Calculated properties

formula & symmetry & functional & remark & result \\
\hline
K2PbCuI6 & Fm-3m, #225 & DFT (PBEsol) & - & volume of the conventional unit cell (Z = 4) 1568 Å³ \\
Hg2SSe & P-4m2 & Stillinger-Weber (force field) & - & volume of the conventional unit cell 106.3 Å³; number of atoms in the cell 4 \\
BiSbGe2O7 & C2, #5 & DFT (PBEsol) & - & volume of the conventional unit cell 312.6 Å³; number of formula units Z 2 \\
Ru2InP & Pmmn & DFT (r2SCAN) & - & volume of the conventional unit cell 127.4 Å³; number of atoms in the cell 8 \\
LaRuSbO6 & P312, #149 & DFT (PBEsol) & - & volume of the conventional unit cell 123.5 Å³; number of atoms in the cell 9 \\
rock salt cadmium(II) selenide & - & PET-OMAD-S (machine-learned potential) & - & volume of the conventional unit cell (8 atoms) 178.5 Å³ \\
C49-titanium disilicide & - & DFT (PBEsol) & - & volume of the conventional unit cell (12 atoms) 167.0 Å³; volume per atom 13.91 Å³ \\
Cs2KCl & R-3m, #166 & DFT (PBE) & - & volume of the conventional unit cell (hexagonal axes, 12 atoms) 828.7 Å³ \\
Sc3Pd2Cu & P4/mmm & r²SCAN+rVV10 & - & volume of the conventional unit cell (6 atoms) 104.3 Å³ \\
Mn3Ta2O8 & I41/a, #88 & PBE+D3 & D3 may have made this false & volume of the conventional unit cell (Z = 8) 1234 Å³ \\
Sr2MgCu3As4 & P-4m2, #115 & DFT (r2SCAN) & - & volume of the conventional unit cell 196.7 Å³; number of atoms in the cell 10 \\
SrMg2Sn2 & I4/mmm & DFT (PBEsol) & - & volume of the conventional unit cell (Z = 2) 275.5 Å³ \\
Bi2FeInO6 & P21/c, #14 & r²SCAN+U & - & volume of the conventional unit cell (20 atoms) 258.0 Å³; volume per atom 12.90 Å³ \\
CrPS2 & C2/m, #12 & DFT (PBEsol) & doubtful: it relaxed to a cell whose proportions differ from the given one's by over 8% & volume of the conventional unit cell 138.4 Å³; number of formula units Z 2 \\
chalcocyanite (copper sulphate) & - & MS2 & - & volume of the conventional unit cell 273.8 Å³; number of formula units Z 4 \\
M-yttrium orthotantalate & C2/c, #15 & DFT (r2SCAN) & - & volume of the conventional unit cell 295.2 Å³; number of formula units Z 4 \\